Computed values

Within DFT-r2SCAN, CaLa2Te4 in No. 122 is found to have a unit cell volume (28 atoms) of 914.2 Å³.
SrAuAl in P213 was studied in DFT-r2SCAN, where its unit cell volume equals 318.4 Å³ and its number of formula units Z equals 4.
Cd2PtAg in No. 123 was studied in SevenNet-l3i5 (machine-learned potential), where its cell volume V equals 74.00 Å³ and its number of atoms in the cell equals 4.
Y4Ag3Zn in No. 123 was studied in PET-OMat-S (machine-learned potential), where its unit cell volume (8 atoms) equals 190.7 Å³.